Computed values

When PbZr0.75Ge0.25O3/Ba0.5Pb0.5Hf0.5Ti0.5O3 on Ba0.5Pb0.5Hf0.5Ti0.5O3(001) is calculated with a dielectric-dependent hybrid with spin–orbit coupling (remark: this method failed a lab check: barrier for electrons), the band offset CBM(Ba0.5Pb0.5Hf0.5Ti0.5O3) − CBM(PbZr0.75Ge0.25O3) is 0.095 eV.